Compound	Symmetry	Case	Theory	Remark	Result	experimental value
K2CoO3	C2/m	-	DFT-r2SCAN	-	crystal density 2.91 g/cm³; formation energy with respect to competing phases 31 meV/atom; atomisation energy per atom 3.96 eV/atom	-
C12H9EuN2O8	Cc	-	DFT-HSE06	-	calculated smallest valence-to-conduction band separation at the same k-point 1.87 eV	-
K4H3Cl	Cmmm	-	r²SCAN+rVV10	-	energy above the ground-state hull 18 meV/atom; atomisation energy per atom 2.29 eV/atom; crystal density 1.63 g/cm³	-
MoAl2Cu	P4/mmm	-	MS-B86bl	doubtful	mean Fermi speed 5.438 10⁵ m/s	-
TaNb2Au6Pb3	Cmmm	on the lattice of TaNb2Au6Ga3	DFT-HSE06	-	calculated E_g 0.00 eV	-
Hf3Fe8Sn	R3m	-	r²SCAN+SOC	-	orbital moment per Sn atom (M ∥ c) 0.004 Bohr magnetons	-
ScHf5Zr2	Fmm2	-	DFT-r2SCAN	-	ρλ figure of merit along the worst transport axis 19.6 ×10⁻¹⁶ Ω m²	-
YVSbO6	Cc	-	r²SCAN+U	-	energy above the ground-state hull 66 meV/atom; crystal density 5.34 g/cm³; formation energy per atom including spin-orbit coupling -2.611 eV/atom	-
Ba2Ni2Al	Immm	-	DFT-r2SCAN	-	calculated E_g 0.00 eV	-
cubic antiperovskite Ca3SbN	-	-	derived from AMSET without the carriers' screening of phonons (r²SCAN's bands fitted to HSE06's, with spin-orbit coupling), and from the phonons' Boltzmann equation (r²SCAN+rVV10)	-	peak p-type ZT at 600 K with the lattice thermal conductivity scaled from 300 K 0.095	-
rock-salt BaO	Fm-3m	at 2 GPa	DFT (LDA)	-	static relative permittivity 74.3	BaO (Fm-3m) at ambient pressure: static permittivity = 34 (298 K)
NbPt9In2	P4/mmm	-	DFT-r2SCAN	-	interband contribution to ε_2 at 3 eV 20; interband contribution to ε_2 at 5 eV 6.8	-
TaCr3Al2C2	P3m1	-	DFT-r2SCAN	-	nearest-neighbour Cr–C distance 1.99 Å; nearest-neighbour Ta–C distance 2.17 Å; nearest-neighbour Cr–Al distance 2.67 Å	-
NpBr2Cl2	Cmmm	-	r²SCAN+rVV10	-	average volume per atom 31.6 Å3/atom	-
CsCl-type TmTl	-	-	DFT-r2SCAN	-	interband contribution to ε_2 at 0.5 eV 17; interband contribution to ε_2 at 0.75 eV 35; interband contribution to ε_2 at 1 eV 47; interband contribution to ε_2 at 1.25 eV 37; interband contribution to ε_2 at 1.5 eV 28; interband contribution to ε_2 at 2 eV 25	-
Be2TaN3	Cmc2_1	-	a fit to the RPA's screening (on r²SCAN's bands)	-	screening parameter 1.45 Å⁻¹	-
Zr(SeO3)2	P21/c	-	DFT-r2SCAN	-	m_e* 1.10 m0	-
Cu2Ga2Se3S	C2	missing S atom (v_S)	r²SCAN with HSE06 band edges	-	(−2/−1) thermodynamic transition level above the valence band edge 1.50 eV; (−2/−1) thermodynamic transition level below the conduction band edge 0.04 eV	-
Cu3Au-type Mn3Ge	-	-	GAM	-	average volume per atom 14.9 Å3/atom	-
gallium arsenide (GaAs)	P4_2/mnm	p-type transport	r²SCAN+SOC	The undoped crystal's own electrons and holes change the coefficient by 10 μV/K or more up to 10¹⁸ per cm³ at 900 K, and the second set's often at heavier doping and lower temperature too. Those values hang on the gap, and on giving electrons and holes the same relaxation time. r2SCAN usually makes a gap too narrow. HSE06 gives these bands a gap of 1.24 eV	thermoelectric power (TEP) at 300 K with doping of 1e+18 per cubic centimetre 421 μV K⁻¹; thermoelectric power (TEP) at 300 K with doping of 1e+19 per cubic centimetre 242 μV K⁻¹; thermoelectric power (TEP) at 300 K with doping of 1e+20 per cubic centimetre 105 μV K⁻¹; thermoelectric power (TEP) at 300 K with doping of 1e+21 per cubic centimetre 37 μV K⁻¹	-
Rb2CuAuH6	I4/mmm	-	DFT-r2SCAN	-	average volume per atom 15.1 Å3/atom	-
LiInGaGeSb	R3m	-	r²SCAN+rVV10	-	net magnetic moment μ 0.00 Bohr magnetons per atom	-
Rn	P6_3/mmc	at 3 GPa	PET-MAD-S 1.6+D3(BJ) (machine-learned potential)	-	lowest optical-branch frequency at the BZ center (negative for an imaginary mode) 32.79 cm-1	-
MnNi5As	P4/mmm	-	DFT-r2SCAN	-	interband contribution to ε_2 at 3 eV 12; interband contribution to ε_2 at 5 eV 6.9	-
Ag7Cu3	R-3m	-	r²SCAN+D3(BJ)-ATM	-	electronic density of states near the Fermi level (within about 0.4 eV) 0.271 states/eV per atom	-
Ca4SiN4	P-1	-	DFT-r2SCAN	-	effective mass of holes in a direction inclined at 27° to [10−1] 1.1 m0; m_h* (9° from b) 2.0 m0; effective mass of holes in a direction inclined at 17° to [101] 6.5 m0	-
copper metaphosphate (CuP2O6)	C2/c	-	DFT-r2SCAN	-	stiffness matrix element C11 51.7 GPa; stiffness matrix element C12 34.3 GPa; stiffness matrix element C13 38.6 GPa; stiffness matrix element C22 169 GPa; stiffness matrix element C23 57.8 GPa; stiffness matrix element C33 114 GPa	-
HoAs2O4Cl	P4/mmm	-	DFT-HSE06	doubtful	calculated E_g 1.35 eV	-
NaDySe2	R-3m	mobile electrons	r²SCAN+SOC	-	thermoelectric power (TEP) at 600 K with doping of 1e+18 per cubic centimetre -618 μV K⁻¹; thermoelectric power (TEP) at 600 K with doping of 1e+19 per cubic centimetre -420 μV K⁻¹; thermoelectric power (TEP) at 600 K with doping of 1e+20 per cubic centimetre -229 μV K⁻¹; thermoelectric power (TEP) at 600 K with doping of 1e+21 per cubic centimetre -80 μV K⁻¹	-
CuAlGeS4	I-4	-	DFT-r2SCAN	-	electron eff. mass (ab plane) 0.56 m0; electron effective mass m_e* along the c direction 0.54 m0	-
β-MoB	Cmcm	-	optB88-vdW	-	lowest optical-branch frequency at the BZ center (negative for an imaginary mode) 186.0 cm-1	-
SrCaPdSi3	Fmmm	-	DFT-r2SCAN	-	ρλ figure of merit along the worst transport axis 53.5 ×10⁻¹⁶ Ω m²	-